Simulation summary

crystal	space group	theory	result
CuHf$_{3}$Si$_{3}$	C2/m	DFT (r2SCAN)	energy above hull 9 meV/atom; cohesive energy 6.05 eV/atom; states at Fermi level 0.33 per eV per atom; unenhanced Sommerfeld coefficient 5.39 mJ/(mol K²); density 10.07 g/cm³; formation energy with spin-orbit coupling -0.764 eV/atom
Ba2AgZn3	Cm	DFT (r2SCAN)	energy above hull 41 meV/atom; cohesive energy 2.10 eV/atom; states at Fermi level 0.76 per eV per atom; unenhanced Sommerfeld coefficient 10.74 mJ/(mol K²); density 6.07 g/cm³